Calculated properties

| Compound | Space group | Case | Functional | Remark | V0 (LDA) [Å³ per atom] | LDA-calculated formation enthalpy ΔHf at 0 K [eV per atom] |
|---|---|---|---|---|---|---|
| Ag₆Al₄Ge₂O₁₂Sr | C2/m | compare: mixture | LDA | - | 11.94 | -2.155 |
| Ge₁₃Nd₃Ru₄ | Pm-3n | compare: mixture | LDA | 4f levels left out | 17.94 | -0.475 |